SrZn2(AsO4)2 (No. 14), V_Zn, Wyckoff 4e, x = 0.43, y = 0.07, z = 0.72 by HSE06 (remark: further charges may be stable) => trap level E_t − E_v (+2/0) 1.18 eV, trap depth E_c − E_t (+2/0) 3.89 eV, trap level E_t − E_v (0/−2) 2.06 eV, trap depth E_c − E_t (0/−2) 3.02 eV
strontium zirconium oxide Sr2ZrO4 (No. 55), V_Sr by r²SCAN with HSE06 band edges => E_ZPL (electron capture, initial charge -1) 3.95 eV, relaxation energy E_rel (electron capture, initial charge -1) 1.35 eV, average phonon energy for electron capture in charge state -1 44 meV, lower-bound Huang-Rhys factor for capture of an electron by the defect with charge -1 30.6, classical ΔE_b for nonradiative electron capture at charge -1 1.26 eV, PL peak position for radiative electron capture by the -1 charge state 2.60 eV
barium silver niobium sulfide BaAgNbS4 (No. 11), hole-type charge carriers by r²SCAN with spin–orbit coupling => thermoelectric power (TEP) at 600 K with doping of 1e+18 per cubic centimetre 720 μV/K, thermoelectric power (TEP) at 600 K with doping of 1e+19 per cubic centimetre 522 μV/K, thermoelectric power (TEP) at 600 K with doping of 1e+20 per cubic centimetre 327 μV/K, thermoelectric power (TEP) at 600 K with doping of 1e+21 per cubic centimetre 152 μV/K
ordered Sc0.5Ga0.5N (No. 10), in the unit cell of ScAlN2 by MGGAC => calculated band-gap energy 1.95 eV
monolayer GaS/Ca2N by r²SCAN+rVV10 => unrelaxed W_sep 1.31 J/m2, monolayer–substrate separation 2.30 Å, WF of the contact 3.61 eV, change in E_vac after adding the 2D layer 0.347 eV
cadmium pyroborate (No. 2), hole-type charge carriers by r²SCAN with spin–orbit coupling => thermoelectric power (TEP) at 300 K with doping of 1e+18 per cubic centimetre 754 μV/K, thermoelectric power (TEP) at 300 K with doping of 1e+19 per cubic centimetre 556 μV/K, thermoelectric power (TEP) at 300 K with doping of 1e+20 per cubic centimetre 357 μV/K, thermoelectric power (TEP) at 300 K with doping of 1e+21 per cubic centimetre 159 μV/K
Lu3ScSe3O4 (Amm2), on the lattice of Lu3ScS3O4 by rev-vdW-DF2 (remark: doubtful: the k-mesh, or the interpolation on it, may be too coarse) => calculated band-gap energy 0.87 eV
lanthanum ruthenium boride LaRu2B2 (No. 70) by HSE06 => lowest Γ-point phonon frequency excluding acoustic modes (imaginary reported as negative) 81.26 cm-1